Calculated properties

Crystal & Space group & Theory & Result \\
\hline
K3CuH4 & Pmmn & r²SCAN & a-axis hole mass m$_{h}$,a 0.83 mₑ; hole eff. mass (b direction) 8.5 mₑ; m$_{h}$* (∥ c) 14 mₑ \\
Tl2SnIBrCl2 & I4mm & r²SCAN+rVV10 & m$_{h}$ (∥ ab) 0.14 mₑ; m$_{h}$* (∥ c) 4.9 mₑ \\
C7H11LaN10O6 & I212121 & r²SCAN+rVV10 & hole eff. mass (b direction) 8.3 mₑ; a-axis hole mass m$_{h}$,a 8.6 mₑ; m$_{h}$* (∥ c) 8.9 mₑ \\
Na$_{4}$SrCl$_{6}$ & Cmcm, #63 & r²SCAN & m$_{h}$* (∥ c) 2.0 mₑ; hole eff. mass (b direction) 4.1 mₑ; a-axis hole mass m$_{h}$,a 5.1 mₑ \\
C$_{14}$H$_{16}$NiO$_{2}$P$_{2}$Se$_{4}$ & P-1, #2 & r²SCAN+rVV10 & hole effective mass m$_{h}$* at 6° to the [101] axis 14 mₑ; hole effective mass m$_{h}$* at 8° to the [10−1] axis 25 mₑ \\
PtSeO$_{3}$ & C2/m, #12 & r²SCAN+rVV10 & a-axis hole mass m$_{h}$,a 0.56 mₑ; hole eff. mass (b direction) 2.6 mₑ; hole effective mass perpendicular to the ab plane 23 mₑ \\
CaAl$_{2}$C$_{2}$ & P-3m1, #164 & r²SCAN & m$_{h}$ (∥ ab) 0.68 mₑ; m$_{h}$* (∥ c) 1.2 mₑ \\
MgMoPoO$_{6}$ & P2$_{1}$2$_{1}$2, #18 & r²SCAN+rVV10 & m$_{h}$* (∥ c) 1.6 mₑ; hole eff. mass (b direction) 4.3 mₑ; a-axis hole mass m$_{h}$,a 8.0 mₑ \\
C$_{4}$H$_{9}$Br$_{3}$FMnN & P2$_{1}$, #4 & r²SCAN+rVV10 & a-axis hole mass m$_{h}$,a 2.8 mₑ; hole eff. mass (b direction) 10 mₑ \\
LaAuTeS & Pbcm & r²SCAN+rVV10 & a-axis hole mass m$_{h}$,a 0.39 mₑ; hole eff. mass (b direction) 0.92 mₑ; m$_{h}$* (∥ c) 2.8 mₑ \\
PbCrF$_{5}$ & C2/c, #15 & r²SCAN+U & effective mass of holes at 2° to the bc-plane normal 3.0 mₑ; hole eff. mass (b direction) 11 mₑ; hole effective mass at 2 degrees from the crystallographic c direction 35 mₑ \\
K$_{2}$SeBr$_{4}$ & I4/mmm, #139 & r²SCAN+rVV10 & m$_{h}$ (∥ ab) 4.0 mₑ \\
Li$_{2}$Cu$_{3}$SbO$_{8}$ & R-3, #148 & r²SCAN & m$_{h}$ (∥ ab) 3.3 mₑ; m$_{h}$* (∥ c) 3.5 mₑ \\
Ag$_{2}$Sc$_{2}$TiS$_{6}$ & P-31m, #162 & r²SCAN & m$_{h}$ (∥ ab) 0.37 mₑ; m$_{h}$* (∥ c) 0.65 mₑ \\
C$_{10}$H$_{12}$N$_{2}$O$_{2}$ & P-1, #2 & r²SCAN+rVV10 & hole effective mass m$_{h}$* at 15° to the [1−1−1] axis 1.5 mₑ; hole effective mass m$_{h}$* at 24° to the [110] axis 10 mₑ; hole effective mass at 25° from the a axis 18 mₑ \\
CsNdS2 & P63/mmc & r²SCAN+rVV10 & m$_{h}$ (∥ ab) 1.1 mₑ; m$_{h}$* (∥ c) 7.7 mₑ \\
Zn3Al2Se6 & R3 & r²SCAN & m$_{h}$ (∥ ab) 3.4 mₑ; m$_{h}$* (∥ c) 0.45 mₑ \\
Mg2HfVO6 & P1 & r²SCAN+U & hole effective mass m$_{h}$* at 5° to the [10−1] axis 2.6 mₑ; hole mass m$_{h}$ at 16° off the b-axis 15 mₑ; hole effective mass m$_{h}$* at 16° to the [1−11] axis 43 mₑ \\
CsMgH$_{3}$ & R-3m, #166 & r²SCAN & m$_{h}$ (∥ ab) 1.7 mₑ; m$_{h}$* (∥ c) 0.86 mₑ \\
Ga$_{2}$GeV$_{12}$S$_{24}$ & Imm2, #44 & r²SCAN & a-axis hole mass m$_{h}$,a 2.4 mₑ; m$_{h}$* (∥ c) 6.3 mₑ; hole eff. mass (b direction) 8.2 mₑ \\
NaGa$_{2}$Br$_{3}$ & I4/mmm, #139 & r²SCAN+rVV10 & m$_{h}$ (∥ ab) 0.29 mₑ; m$_{h}$* (∥ c) 34 mₑ \\
Cs$_{2}$SnAs$_{2}$Se$_{9}$ & P2$_{1}$, #4 & r²SCAN+rVV10 & hole effective mass at 6° from the normal to the ab plane 1.4 mₑ; hole effective mass at 6° from the a axis 3.7 mₑ; hole eff. mass (b direction) 7.1 mₑ \\
FeAuBr$_{3}$Cl & P1, #1 & r²SCAN+U+rVV10 & hole effective mass m$_{h}$* at 5° to the [111] axis 0.43 mₑ; hole effective mass m$_{h}$* at 10° to the [1−10] axis 2.7 mₑ; hole effective mass m$_{h}$* at 8° to the [11−1] axis 3.9 mₑ \\
MgSe & R-3m & r²SCAN+rVV10 & m$_{h}$ (∥ ab) 3.6 mₑ; m$_{h}$* (∥ c) 0.41 mₑ \\
Sc$_{3}$OCl$_{7}$ & P3m1, #156 & r²SCAN+rVV10 & m$_{h}$ (∥ ab) 2.8 mₑ; m$_{h}$* (∥ c) 22 mₑ \\
MgVO$_{3}$ & Cmcm, #63 & r²SCAN+U & m$_{h}$* (∥ c) 19 mₑ \\
C18H16FN & P-1 & r²SCAN+rVV10 & hole effective mass m$_{h}$* at 21° to the [110] axis 6.6 mₑ; hole effective mass at 7 degrees from the crystallographic c direction 23 mₑ \\
K$_{2}$CaMgF$_{6}$ & P4/mmm, #123 & r²SCAN & m$_{h}$ (∥ ab) 46 mₑ; m$_{h}$* (∥ c) 3.7 mₑ \\
CeZnF$_{6}$ & R-3, #148 & r²SCAN & m$_{h}$ (∥ ab) 4.3 mₑ; m$_{h}$* (∥ c) 2.2 mₑ \\
ZnFeSiO4 & Cmcm & r²SCAN+U & a-axis hole mass m$_{h}$,a 5.1 mₑ; m$_{h}$* (∥ c) 10 mₑ \\
C$_{6}$H$_{14}$O$_{5}$ & P2$_{1}$, #4 & r²SCAN+rVV10 & hole eff. mass (b direction) 6.1 mₑ; a-axis hole mass m$_{h}$,a 10 mₑ \\
RbBi(SCN)$_{4}$ & P2$_{1}$2$_{1}$2, #18 & r²SCAN & hole eff. mass (b direction) 2.9 mₑ; m$_{h}$* (∥ c) 4.8 mₑ; a-axis hole mass m$_{h}$,a 9.4 mₑ \\